Simulation summary

## W-Re-Co-Ir compound WRe3CoIr3 (space group P-6m2)
r2SCAN results
unit cell volume (Z = 1): 113.0 Å³
volume per atom: 14.12 Å³

## NbP2 (space group Immm)
MS0 results
unit cell volume: 194.1 Å³
number of formula units Z: 4
volume per atom: 16.18 Å³

## Ag-Au-Sn compound Ag5AuSn2 (space group Amm2)
SevenNet-0 (machine-learned potential) results
unit cell volume (Z = 2): 313.8 Å³

## TiSi5N8 (space group I-4)
MACE-MPA-0 (machine-learned potential) results
unit cell volume: 288.3 Å³
number of atoms in the cell: 28

## Ni2HfGe2 (space group I4/mmm)
PBEsol results
unit cell volume (10 atoms): 142.8 Å³

## Sn4S7Se (space group P3m1)
PBE+D3(BJ) results
unit cell volume: 275.3 Å³
number of formula units Z: 1
volume per atom: 22.94 Å³

## actinium copper silicide AcCuSi (space group I4_1md)
r2SCAN results
unit cell volume: 278.2 Å³
number of formula units Z: 4

## Sr-Co compound SrCo3 (space group R-3m)
HSE12s results
remark: doubtful
unit cell volume (hexagonal axes, Z = 3): 275.3 Å³

## niobium carbide Nb7C6 (space group R-3m)
r2SCAN results
unit cell volume (hexagonal axes, 39 atoms): 465.3 Å³
volume per atom: 11.93 Å³

## B3AlP4 (space group P-4m2)
PBEsol results
unit cell volume (8 atoms): 108.0 Å³
volume per atom: 13.49 Å³

## In2B2N3P (space group Imm2)
r2SCAN results
unit cell volume (Z = 2): 204.1 Å³

## thallium gallium fluoride TlGaF6 (space group R-3)
PBEsol results
unit cell volume (hexagonal axes, 24 atoms): 324.6 Å³

## manganese copper cobalt oxide Mn2Cu3CoO6 (space group C2/m)
PBE+U results
unit cell volume: 284.4 Å³
number of formula units Z: 2
volume per atom: 11.85 Å³

## rubidium thallium ruthenium fluoride RbTl2RuF6 (space group Pmmn)
r2SCAN results
unit cell volume: 400.8 Å³
number of atoms in the cell: 20

## ZnSiO3 (space group C2/m)
rigid-ion Morse (force field) results
remark: doubtful: it relaxed to a cell whose proportions differ from the given one's by over 8%
unit cell volume: 215.6 Å³
number of atoms in the cell: 20
volume per atom: 10.78 Å³

## cobalt tungsten arsenide CoWAs2 (space group P6_3/mmc)
PET-OMat-S (machine-learned potential) results
unit cell volume (Z = 2): 121.2 Å³

## Nb-Ni-Cu compound NbNiCu2 (space group Pmmn)
r2SCAN results
unit cell volume: 102.3 Å³
number of atoms in the cell: 8

## Rh2NbGe (space group I4/mmm)
r2SCAN results
unit cell volume: 117.9 Å³
number of formula units Z: 2

## zinc-blende CdTe
LDA results
unit cell volume: 260.8 Å³
number of atoms in the cell: 8

## SrGa2GeN4 (space group Ama2)
r2SCAN results
unit cell volume: 437.1 Å³
number of formula units Z: 4
volume per atom: 13.66 Å³

## K2NaCoF6 (space group Fm-3m)
r2SCAN+rVV10 results
unit cell volume: 522.0 Å³
number of formula units Z: 4

## Cd3S2Se (space group Immm)
MS-B86bl results
unit cell volume (12 atoms): 258.8 Å³
volume per atom: 21.57 Å³

## MgHg2S2Se (space group P3m1)
PBEsol results
unit cell volume: 153.9 Å³
number of formula units Z: 1
volume per atom: 25.66 Å³

## SnGe5S6 (space group P2/m)
r2SCAN results
unit cell volume (12 atoms): 245.1 Å³

## Cs16Ag7Bi8IrBr48 (space group I4/m)
HSEsol results
unit cell volume (Z = 2): 5568 Å³

## In3AlAs2Sb2 (space group Pmm2)
r2SCAN+SOC results
unit cell volume: 241.3 Å³
number of formula units Z: 1
volume per atom: 30.17 Å³

## Mg2Zn3S4Se (space group Cm)
PBEsol results
unit cell volume (20 atoms): 422.5 Å³

## Ga4PAs3 (space group Pm)
PBEsol+D3 results
unit cell volume: 176.2 Å³
number of atoms in the cell: 8

## bismuth tungsten oxide BiWO4 (space group C2/m)
r2SCAN+U results
unit cell volume: 323.0 Å³
number of atoms in the cell: 24
volume per atom: 13.46 Å³

## CsNaH2 (space group R3m)
optB88-vdW results
unit cell volume (hexagonal axes): 268.9 Å³
number of atoms in the cell: 12

## lithium titanium oxide Li2TiO3 (space group Cmmm)
PBEsol results
unit cell volume: 109.6 Å³
number of atoms in the cell: 12

## hafnium zirconium selenide HfZrSe6 (space group Pm)
HSE06+D3 results
unit cell volume: 178.9 Å³
number of formula units Z: 1